| Formula | Space group | Method | Magnetic moment [Bohr magnetons per atom] |
|---|---|---|---|
| Ni3PtO8B2 | C2/m | r2SCAN+U | 0.00 |